Computed values

When Na₂N [Immm, #71] is calculated with optB86b-vdW, the total spin moment is 0.00 μB per formula unit. We ran r2SCAN+D4 on Y₃O₃BrCl₂ [Cmme, #67] and found that its total spin moment is 0.00 μB per formula unit.